With a search for surface states (r2SCAN), we obtain for ZnBeGe2N4 [Pmn21] a calculated total extent of surface states into the band gap of 0.16 eV, a calculated extent of occupied surface states into the band gap of 0.07 eV and a calculated energy depth to which empty surface states extend into the bandgap of 0.09 eV.